r²SCAN run on SnCuY (P63mc, #186) finished: L* = 80, a* = 0.00, color parameter b* = 9, metric chroma C*ab = 9
r2SCAN with HSE06 band edges run on rhombohedral alite (tricalcium silicate), F_O, lattice site 3a (0 0 0.94), growth environment most favourable for its incorporation (remark: further charges may be stable; The perfect crystal gains by a distortion that a defect or a carrier set off in another calculation, so it is probably unstable at 0 K, and these numbers are for the undistorted form) finished: formation energy at the VBM for charge state +1 = -3.56 eV
r2SCAN+rVV10 shifted to the HSE06 gap run on Ni2CsSe3 (P-3m1, #164) finished: ordinary refractive index at 589 nm = 3.76, refractive index at 589 nm for light polarized along c = 2.77
HSE06 run on Cd3PbSe2S2 (P1, #1), Cm configuration, 54% heteroatomic pairs (remark: doubtful: it includes the strain energy of another functional's geometry) finished: energy relative to the Cm ordering with 64% unlike pairs = 20.37 meV/atom
r²SCAN run on CdSrOS (P63mc, #186) finished: mean phonon frequency ⟨ω⟩ for Sr atoms = 128 cm^-1, mean phonon frequency ⟨ω⟩ for Cd atoms = 108 cm^-1, mean phonon frequency ⟨ω⟩ for O atoms = 353 cm^-1, mean phonon frequency ⟨ω⟩ for S atoms = 224 cm^-1
r2SCAN with spin–orbit coupling run on VAgF6 (C2/m, #12) (remark: The undoped crystal's own electrons and holes change the coefficient by 10 μV/K or more up to 10¹⁹ per cm³ at 900 K, and the second set's often at heavier doping and lower temperature too. Those values hang on the gap, and on giving electrons and holes the same relaxation time. r2SCAN usually makes a gap too narrow. HSE06 gives these bands a gap of 2.10 eV) finished: intrinsic carrier conc. (T = 600 K) = 8.7e+16 cm^-3, intrinsic carrier conc. (T = 900 K) = 5.5e+18 cm^-3
CAM-B3LYP run on C4H10N4Se2 (P-1, #2), at a pressure of 4 GPa finished: theoretical energy band gap = 7.0 eV
r2SCAN+rVV10 run on Sn4Sb2TeSe (Fmm2) finished: ωp = 4.63 eV, √⟨v_F²⟩ = 7.11 ×10⁵ m/s, bulk resistivity × electron mean free path = 19.1 ×10⁻¹⁶ Ω m², ωp,min = 3.98 eV, plasma frequency along the direction where it is highest = 5.70 eV, ρλ product along the best axis = 15.0 ×10⁻¹⁶ Ω m²
r2SCAN+rVV10 run on CdAg2SiS4 (I-42m, #121) finished: bulk elastic modulus = 68 GPa
HSE06 run on Hf2FePdBi2 (I-42d) finished: theoretical smallest direct band-gap energy Eg,dir = 1.02 eV, theoretical band gap with SOC = 1.03 eV, theoretical spin-orbit-corrected direct band-gap energy = 1.07 eV
r2SCAN+rVV10 run on hexagonal Mg(0001)/hexagonal La(0001) stack finished: work of separation = 1.52 J/m^2, d_min (film–substrate) = 3.18 angstrom, CPD = 0.485 eV
r²SCAN run on GaFeMn6N2 (Fm-3m, #225), neutral Ga_Fe, 40-atom host supercell finished: average outward relaxation of the first-neighbor shell around the defect = 0.040 angstrom, max. displacement of host atoms = 0.040 angstrom
r²SCAN run on SnPtPrLi (F-43m, #216) (remark: 4f levels left out) finished: theoretical energy band gap = 0.8 eV
r²SCAN run on Cd2LiIO6 (R-3, #148) finished: average volume per atom = 12 Å3/atom
r²SCAN run on ScPd2Al3 (P6/mmm) finished: C11 = 209 GPa, C12 = 75.7 GPa, C13 = 76.4 GPa, C33 = 289 GPa, C44 = 72.1 GPa
r²SCAN run on Rh2CaSb2 (P4/nmm, #129) finished: ΔHf = -0.7 eV atom⁻¹
r²SCAN run on TaZr5 (P-62m, #189) finished: frequency of the lowest Γ-point optical mode (negative values denote imaginary frequencies) = 64.46 cm^-1
PBEsol run on AlScPAs (P3m1, #156) (remark: without LO-TO splitting) finished: highest optical phonon frequency at Γ = 409 cm^-1
r2SCAN+U run on LuCrO3 (lutetium chromite) (Pnma, #62) finished: average volume per atom = 11 Å3/atom
r²SCAN run on SnGa2Ni2 (P-3m1, #164) finished: frequency of the lowest Γ-point optical mode (negative values denote imaginary frequencies) = 95.23 cm^-1
PBEsol run on Hf4Si2CN (P-3m1) finished: frequency of the lowest Γ-point optical mode (negative values denote imaginary frequencies) = 66.30 cm^-1
SOGGA11-X run on MgBePbGeAs4 (C2), on the lattice of MgBeSnPbAs4 finished: theoretical direct gap Eg,dir = 2.110 eV
r2SCAN, against HSE06's band edges run on AlCsAs2SeS4 (P1, #1), Ge_As finished: acceptor ionization energy = 1.44 eV, distance of the deepest charge transition level from the closer band edge = 1.26 eV
Stillinger-Weber (force field) run on Cd2HgZnSe4 (Amm2) finished: frequency of the lowest Γ-point optical mode (negative values denote imaginary frequencies) = 61.66 cm^-1
r2SCAN+rVV10 and r2SCAN run on BaAg2GeSe2S2 (C2) finished: C11 = 67.3 GPa, C12 = 36.1 GPa, C13 = 38.8 GPa, C22 = 56.3 GPa, C23 = 38.3 GPa, C33 = 80.3 GPa
r²SCAN run on Cu3In (Pmmn) finished: L* = 82, a* = 21, color parameter b* = 19, metric chroma C*ab = 28
r2SCAN+rVV10 run on Pb2OI2 (C2/m, #12) finished: first-neighbor distance r(Pb–O) = 2.15 angstrom, first-neighbor distance r(Pb–I) = 3.25 angstrom
r²SCAN run on CuPt2Co (P4/mmm, #123) finished: magnetic moment at the Co site = 2.23 μ_B, magnetic moment at the Pt site = 0.28 μ_B, magnetic moment at the Cu site = 0.03 μ_B
HSE06 run on GaAl3InCuO8 (R3m, #160), -1.5% (0001) biaxial strain finished: frequency of the lowest Γ-point optical mode (negative values denote imaginary frequencies) = 111.6 cm^-1
r²SCAN run on In6PAs4Sb (P3m1) finished: ΔHf = -0.3 eV atom⁻¹
r²SCAN run on BaAlRuO6 (P312) finished: magnitude of CQ(Al) = 1.33 MHz, highest pure quadrupole resonance frequency of aluminum = 0.399 MHz, zz component of the Ru electric-field-gradient tensor in its principal axis system = -20.9 ×10²¹ V/m², asymmetry parameter η of the Ru EFG tensor = 0.03, magnitude of CQ(Ru) = 233 MHz, highest pure quadrupole resonance frequency of ruthenium = 69.8 MHz
r2SCAN+U run on MnP4O12 (Pbcn, #60) finished: zz component of the Mn electric-field-gradient tensor in its principal axis system = 0.88 ×10²¹ V/m², asymmetry parameter η of the Mn EFG tensor = 0.40, magnitude of CQ(Mn) = 7.03 MHz, highest pure quadrupole resonance frequency of manganese = 2.05 MHz